DFT results

| formula | space group | method | remark | d ln μ/d ln V of the magnetic moment μ | inverse volume compressibility [GPa] |
|---|---|---|---|---|---|
| Sm2CoGe2 | C2/m | r²SCAN | 4f moments left out | 1.32 | 81.3 |
| BaCa2LaCo | P4/mmm | r²SCAN | - | 1.60 | 21.9 |
| HfMnRh2 | Fm-3m | r²SCAN | - | 0.33 | 187 |
| Bi4Mn6O19 (bismuth manganese oxide) | I23, #197 | r2SCAN+U | - | 0.44 | 128 |
| CeCuSi (cerium copper silicide) | P63/mmc, #194 | r²SCAN | - | 0.39 | 78.6 |
| V-Fe-Pt compound VFe2Pt | P4/mmm, #123 | r²SCAN | - | 1.05 | 181 |
| W-Fe compound WFe3 | Fm-3m, #225 | r²SCAN | - | 1.15 | 218 |
| Ta-Mo-Fe compound TaMoFe4 | F-43m, #216 | r²SCAN | - | 1.15 | 202 |
| Mn2Fe | Cmcm | r²SCAN | - | 0.72 | 89.1 |
| V-Pd-Zn compound VPd9Zn2 | P4/mmm, #123 | r²SCAN | - | 2.33 | 175 |
| La2Y3Pd2 | C2/m | r²SCAN | - | 2.33 | 47.7 |
| Hf-Ni-Cu compound Hf2NiCu3 | P4mm, #99 | r²SCAN | - | 0.00 | 155 |
| Mn3Ni9Ga3Al | Pm-3m | r²SCAN | - | 0.86 | 170 |
| Ba-Cu-In compound Ba8CuIn2 | C2/m, #12 | r²SCAN | - | 1.32 | 13.4 |
| Ti-Sn compound Ti10Sn7 | P-31m, #162 | r²SCAN | - | 8.18 | 108 |
| Co2Fe3Sb(PO4)6 | P1, #1 | r2SCAN+U | - | 0.03 | 142 |
| Sc-Mg-Sn compound Sc2MgSn | P4/mmm, #123 | r²SCAN | - | 0.62 | 66.2 |
| Mn-Ni-Zn compound MnNi5Zn6 | Immm, #71 | r²SCAN | - | 0.64 | 152 |
| Hf-Mn-Fe compound Hf2MnFe | Fm-3m, #225 | r²SCAN | - | 1.33 | 93.6 |
| Ba2Ni | C2/m | r2SCAN+rVV10 | - | -0.08 | 10.8 |
| Y3FeAl3Ge2 (yttrium iron aluminum germanide) | P-62m, #189 | r²SCAN | - | 1.27 | 89.5 |
| V2Pt9Al | P4/mmm | r²SCAN | - | 1.48 | 252 |
| Y3InO (yttrium indium oxide) | I4/mmm, #139 | r²SCAN | - | 0.59 | 72.9 |
| Ta-Mn-Ni compound TaMnNi4 | F-43m, #216 | r²SCAN | - | 0.58 | 216 |
| W-Fe-Ru compound WFe4Ru | F-43m, #216 | r²SCAN | - | 1.42 | 203 |
| Sc2ZrFeCu2Al3 | Amm2 | r²SCAN | - | 1.58 | 107 |
| Ti6Sn2O | I4/mmm | r²SCAN | - | 2.72 | 127 |
| La-Y-Sc compound LaYSc6 | P-6m2, #187 | r²SCAN | - | 1.26 | 46.4 |
| V6Ga2P | P-62m | r²SCAN | - | 8.20 | 109 |
| FeAsO | P21/c, #14 | r²SCAN | - | 1.07 | 97.3 |
| TbTiGe | I4/mmm | r²SCAN | 4f moments left out | 0.40 | 90.3 |
| Sc-Fe-Zn compound Sc2FeZn6 | C2/m, #12 | r²SCAN | - | 0.85 | 93.2 |